Simulation summary

Within PBEsol on HSE06 bands + SOC, valence-band holes in ordered Hf0.25Zr0.75O2 in I-42m, tetragonal (remark: At their thermal speed the carriers would travel less than 0.5 nm between collisions, so transport in bands, which the calculation assumes, doesn't hold) is found to have a DOS effective mass including valley degeneracy at room temperature of 6.9 m₀, an effective DOS at room temperature of 45 ×10¹⁹ per cm³, a calculated Seebeck coefficient S at room temperature and 1 × 10¹⁸ cm⁻³ of 720 μV/K, a PF_max (model, 300 K) of 13 μW/(cm K²), an ε_∞ of 4.70 and a highest phonon energy ħω_max of 94 meV.
Within PBEsol on HSE06 bands + SOC, holes in zinc-blende CdTe in F-43m is found to have a DOS effective mass including valley degeneracy at room temperature of 0.79 m₀, an effective DOS at room temperature of 1.8 ×10¹⁹ per cm³, a calculated Seebeck coefficient S at room temperature and 1 × 10¹⁸ cm⁻³ of 450 μV/K, a PF_max (model, 300 K) of 14 μW/(cm K²), an ε_∞ of 7.30 and a low-frequency dielectric constant ε(0) of 10.4.